GaVO$_{4}$ (space group No. 63), N$_{\mathrm{O}}$ defect, site 8g at 0.23 0.98 0.25 by r2SCAN with HSE06 band edges (remark: further charges may be stable) → trap level E$_{t}$ − E$_{v}$ (0/−) 2.30 eV, trap depth E$_{c}$ − E$_{t}$ (0/−) 2.46 eV
cubic Y2O3 (space group Ia-3), Hf on Y's site next to N on O's site by HSE06 (remark: Hf_Y–N_O(+5) may not be converged) → trap level E$_{t}$ − E$_{v}$ (5+/3+) 0.99 eV, trap depth E$_{c}$ − E$_{t}$ (5+/3+) 4.66 eV
monoclinic HfO$_{2}$, Vac$_{\mathrm{Hf}}$-Vac$_{\mathrm{O}}$ pair by r2SCAN (remark: the host may rearrange around v_Hf–v_O(+1); the host may rearrange around v_Hf–v_O(0)) → trap level E$_{t}$ − E$_{v}$ (+/0) 0.62 eV
BaLaAgSe$_{2}$S (space group No. 63), Zr$_{\mathrm{La}}$ defect by r2SCAN+rVV10 with HSE06 band edges (remark: further charges may be stable) → trap level E$_{t}$ − E$_{v}$ (+/0) 1.80 eV, trap depth E$_{c}$ − E$_{t}$ (+/0) 0.51 eV
CdIn4As4Se (space group R3m), Cd on In's site, site 3a at 0 0 0.6 by r2SCAN+rVV10 with HSE06 band edges → trap level E$_{t}$ − E$_{v}$ (0/−) 0.04 eV, trap depth E$_{c}$ − E$_{t}$ (0/−) 0.39 eV
alpha-Al$_{2}$O$_{3}$, Ga$_{\mathrm{Al}}$-Si$_{\mathrm{Al}}$ pair by r2SCAN → trap level E$_{t}$ − E$_{v}$ (+/−) 6.20 eV
Ba$_{2}$GaGeN (space group No. 11), H$_{\mathrm{i}}$ defect by HSE06 → trap level E$_{t}$ − E$_{v}$ (+/0) 0.38 eV, trap depth E$_{c}$ − E$_{t}$ (+/0) 0.00 eV
Ag$_{7}$PS$_{6}$ (space group No. 198), Cd$_{\mathrm{Ag}}$ defect, site 12b at 0.02 0.35 0.32 by HSE06 (remark: further charges may be stable) → trap level E$_{t}$ − E$_{v}$ (+/−) 1.95 eV, trap depth E$_{c}$ − E$_{t}$ (+/−) 0.01 eV
hafnon (HfSiO$_{4}$), Si$_{\mathrm{Hf}}$-Si$_{\mathrm{Hf}}$ pair by HSE06 → trap level E$_{t}$ − E$_{v}$ (0/2−) 4.04 eV, trap depth E$_{c}$ − E$_{t}$ (0/2−) 3.20 eV
tetragonal scheelite BiVO$_{4}$ (space group No. 88), Va$_{\mathrm{Bi}}$ defect by r2SCAN with HSE06 band edges → trap level E$_{t}$ − E$_{v}$ (3+/2+) 0.34 eV, trap depth E$_{c}$ − E$_{t}$ (3+/2+) 2.95 eV
chalcopyrite MgSnAs$_{2}$, Sb$_{\mathrm{Sn}}$ defect by HSE06 → trap level E$_{t}$ − E$_{v}$ (+/0) 1.29 eV, trap depth E$_{c}$ − E$_{t}$ (+/0) 0.01 eV
wurtzite ZnO (space group P63mc), N on O's site by PBE0 → trap level E$_{t}$ − E$_{v}$ (0/−) 1.76 eV [observed: ZnO (P63mc): defect level above the valence band = 1.6 eV (for N, deep acceptor, (0/-1) transition, N on O site, photo-EPR)]
cubic double perovskite Ba$_{2}$ScTaO$_{6}$, Ta$_{\mathrm{Sc}}$ defect by r2SCAN with HSE06 band edges → trap level E$_{t}$ − E$_{v}$ (2+/+) 4.45 eV, trap depth E$_{c}$ − E$_{t}$ (2+/+) 0.21 eV
rutile (TiO$_{2}$), Pt$_{\mathrm{Ti}}$ defect by r2SCAN with HSE06 band edges → trap level E$_{t}$ − E$_{v}$ (2+/+) 0.63 eV, trap depth E$_{c}$ − E$_{t}$ (2+/+) 2.75 eV, trap level E$_{t}$ − E$_{v}$ (+/0) 0.79 eV, trap depth E$_{c}$ − E$_{t}$ (+/0) 2.59 eV, trap level E$_{t}$ − E$_{v}$ (0/−) 2.70 eV, trap depth E$_{c}$ − E$_{t}$ (0/−) 0.68 eV
ZnSe$_{2}$O$_{5}$ (space group No. 60), Vac$_{\mathrm{O}}$ defect, site 8d at 0.2 0.21 0.16 by r2SCAN with HSE06 band edges (remark: further charges may be stable) → trap level E$_{t}$ − E$_{v}$ (2+/+) 1.43 eV, trap depth E$_{c}$ − E$_{t}$ (2+/+) 2.97 eV, trap level E$_{t}$ − E$_{v}$ (+/0) 1.73 eV, trap depth E$_{c}$ − E$_{t}$ (+/0) 2.67 eV
ilmenite-type ZnTiO$_{3}$ (space group No. 148), H$_{\mathrm{i}}$ defect by HSE06 → trap level E$_{t}$ − E$_{v}$ (+/0) 3.99 eV, trap depth E$_{c}$ − E$_{t}$ (+/0) 0.89 eV, trap level E$_{t}$ − E$_{v}$ (0/−) 4.19 eV, trap depth E$_{c}$ − E$_{t}$ (0/−) 0.69 eV